Calculated properties

According to r2SCAN meta-GGA, Cs4SnSiP4 [I222] has a cell volume V of 709.8 Å³, a number of formula units Z of 2 and a volume per atom of 35.49 Å³.

According to r2SCAN meta-GGA, Ti5Ni4Ir [P4/mmm] has a unit cell volume of 137.5 Å³ and a number of atoms in the cell of 10.

According to SevenNet-0 (machine-learned potential), UMoN4 [P4/mmm] has a cell volume V (Z = 1) of 67.32 Å³ and a volume per atom of 11.22 Å³.

At the MS2 level, Cs2ZnGe3Se8 [P212121] shows a cell volume V (56 atoms) of 1794 Å³.

At the DFT-LDA level, Li4AgI5 [R3m] shows a unit cell volume (hexagonal axes, Z = 3) of 918.5 Å³ and a volume per atom of 30.62 Å³.

According to SevenNet-l3i5 (machine-learned potential), Pb2Ti3O8 [C2/m] has a volume of the conventional unit cell (Z = 2) of 369.2 Å³.

At the GGA-PBEsol level, SrHfSe3 (strontium hafnium selenide) [I4/mcm] shows a unit cell volume of 519.8 Å³ and a number of atoms in the cell of 20.

At the r2SCAN+rVV10 level, Sc3Zr3Si2P4S24Cl [P1] shows a cell volume (Z = 1) of 904.3 Å³.